Calculated properties

[r²SCAN+rVV10] cubic Ca6GeO8 (space group Fm-3m) (remark: doubtful: it includes the strain energy of another functional's geometry): formation energy per atom = -3.04 eV per atom